## CdFe15TiGe7O32 [No. 8]
r²SCAN+U results
unit cell volume (112 atoms): 1225 Å³

## fluorite CdF2 [Fm-3m]
PBE results
unit cell volume: 166.1 Å³
number of formula units Z: 4
volume per atom: 13.84 Å³

## CoRh2Se3S [No. 166]
SevenNet-0 (machine-learned potential) results
unit cell volume (hexagonal axes, 42 atoms): 775.2 Å³

## HfZr2TiO8 [No. 38]
PBE results
unit cell volume: 267.9 Å³
number of atoms in the cell: 24

## Sn2GeSi5 [No. 111]
HSE06 results
unit cell volume: 190.0 Å³
number of atoms in the cell: 8

## Ho2Mg [No. 63]
r²SCAN results
unit cell volume: 339.4 Å³
number of atoms in the cell: 12

## Pb3S2Se [No. 71]
optB88-vdW results
unit cell volume (Z = 2): 343.1 Å³
volume per atom: 28.60 Å³

## RbKNaP [No. 216]
SCAN+rVV10 results
unit cell volume (Z = 4): 440.7 Å³
volume per atom: 27.54 Å³

## FeCoNi2 [Imm2]
PBEsol results
unit cell volume (8 atoms): 84.44 Å³

## Ta2VN3 [No. 155]
r²SCAN results
unit cell volume (hexagonal axes): 181.6 Å³
number of atoms in the cell: 18

## Pb2SnZr3O9 [No. 123]
PBEsol results
unit cell volume: 212.7 Å³
number of atoms in the cell: 15
volume per atom: 14.18 Å³

## YNb2Si2 [No. 139]
r²SCAN results
unit cell volume (10 atoms): 188.4 Å³